compound; symmetry; functional; result
triclinic Tl₂SrFeBr₆; No. 2; r2SCAN+U+rVV10; net magnetization 0.00 μB per atom
cubic Li₅Cu₁₂Al₁₂; No. 217; DFT (r2SCAN); "current spin polarisation (positive for majority spin) 0.00 %; minimum plasma frequency over all directions 3.42 eV; largest principal plasma frequency 3.42 eV; electron mean free path–resistivity product λρ_0 19.4 10⁻¹⁶ Ω m²; ρλ along the best axis 19.4 10⁻¹⁶ Ω m²; ρλ along the worst axis 19.4 10⁻¹⁶ Ω m²"